Formula; Space group; Case; Functional; Result
CuInSn intermetallic; #216; -; PBEsol; "lowest optical-branch frequency at the BZ center (negative for an imaginary mode) 120.6 cm^-1; λep 0.415; electronic mean free path at T = 300 K 13.39 nm"
lithium tantalum niobium oxide Li₂TaNbO₆; #38; -; r2SCAN; "lowest optical-branch frequency at the BZ center (negative for an imaginary mode) 60.76 cm^-1; average lattice thermal conductivity at 300 K 4.667 W/(m K); isotopically pure lattice thermal conductivity κ_pure at 300 K, averaged over x, y and z 4.711 W/(m K)"
CdI2-type VI₂; #164; -; LDA; lowest optical-branch frequency at the BZ center (negative for an imaginary mode) 96.95 cm^-1
Sb₂Se₂Te; #160; uniaxially strained by -1.2% along [11̄00]; rVV10; lowest optical-branch frequency at the BZ center (negative for an imaginary mode) 44.02 cm^-1
indium gallium aluminum arsenide In₃GaAlAs₅; #44; -; r2SCAN; "lowest optical-branch frequency at the BZ center (negative for an imaginary mode) 47.42 cm^-1; average lattice thermal conductivity at 300 K 15.98 W/(m K); isotopically pure lattice thermal conductivity κ_pure at 300 K, averaged over x, y and z 16.02 W/(m K)"
Ti2Cr; Cmcm; -; PBEsol; lowest optical-branch frequency at the BZ center (negative for an imaginary mode) 113.5 cm^-1
PdIn₂ intermetallic; #225; -; r2SCAN; lowest optical-branch frequency at the BZ center (negative for an imaginary mode) 128.4 cm^-1
CaHgBr2; R-3m; -; r2SCAN; "lowest optical-branch frequency at the BZ center (negative for an imaginary mode) 15.95 cm^-1; orientationally averaged electronic relative permittivity εr,∞ 3.266; polarization-averaged long-wavelength refractive index 1.807; linear birefringence (e-ray index minus o-ray index) -0.061"
KGaSiSeS3; P1; -; HSEsol; lowest optical-branch frequency at the BZ center (negative for an imaginary mode) 52.77 cm^-1
strontium iridium tin nitride Sr₂IrSnN₂; #47; -; MACE-MPA-0 (machine-learned potential); lowest optical-branch frequency at the BZ center (negative for an imaginary mode) -42.40 cm^-1
aluminum chloride AlCl₃; #148; P = 3 GPa; MACE-MPA-0+D3(BJ) (machine-learned potential); lowest optical-branch frequency at the BZ center (negative for an imaginary mode) 121.4 cm^-1
Al₄PBiSb₂; #160; -; PET-MAD-S 1.6 (machine-learned potential); lowest optical-branch frequency at the BZ center (negative for an imaginary mode) 38.73 cm^-1
CaVZnF6; P312; on the lattice of SrVZnF6; PBEsol; lowest optical-branch frequency at the BZ center (negative for an imaginary mode) 126.3 cm^-1
LuCuSi; P63mc; +1% biaxial strain in the (0001) plane; r2SCAN; lowest optical-branch frequency at the BZ center (negative for an imaginary mode) 103.6 cm^-1
PtAl₅ intermetallic; #164; -; HSE06; lowest optical-branch frequency at the BZ center (negative for an imaginary mode) 74.97 cm^-1
hafnium tin antimonide Hf₂SnSb₃; #115; -; r2SCAN; lowest optical-branch frequency at the BZ center (negative for an imaginary mode) 60.02 cm^-1